First-principles data

## Co (cobalt metal) [Fm$\bar{3}$m, No. 225]
SevenNet-l3i5 (machine-learned potential) results
cell volume V (4 atoms): 43.75 Å³
volume per atom: 10.94 Å³

## AuSnSb [F$\bar{4}$3m, No. 216]
PBEsol results
cell volume V: 304.4 Å³
number of atoms in the cell: 12
volume per atom: 25.37 Å³

## CaIr$_2$O$_6$ [P$\bar{3}$1m, No. 162]
MACE-MPA-0 (machine-learned potential) results
cell volume V: 122.2 Å³
number of atoms in the cell: 9
volume per atom: 13.57 Å³

## Co$_4$AlIn$_2$Ge [Pmmm, No. 47]
PBEsol results
cell volume V (8 atoms): 105.4 Å³
volume per atom: 13.18 Å³

## Ta2NbC3 [Fmmm]
PET-OMat-S (machine-learned potential) results
cell volume V: 271.2 Å³
number of atoms in the cell: 24

## zinc-blende ZnO
PET-OMat-S+D3(BJ) (machine-learned potential) results
cell volume V (Z = 4): 97.00 Å³

## BaAg$_2$Zn$_3$ [P6/mmm, No. 191]
r²SCAN results
cell volume V (6 atoms): 126.4 Å³

## SnHf$_2$O$_6$ [C222, No. 21]
MACE-MPA-0 (machine-learned potential) results
cell volume V: 444.3 Å³
number of formula units Z: 2

## Hf$_2$TiVSi$_4$ [Pmm2, No. 25]
MACE-MPA-0 (machine-learned potential) results
cell volume V (Z = 1): 128.4 Å³

## CoVO$_4$ [P2/c, No. 13]
PBEsol results
cell volume V: 106.3 Å³
number of formula units Z: 2

## NaCa$_2$InCl$_6$ [R3, No. 146]
PBEsol results
cell volume V (hexagonal axes, Z = 3): 829.1 Å³

## SbNbS4 [P2/m]
PBE+D3(BJ) results
cell volume V: 128.5 Å³
number of formula units Z: 1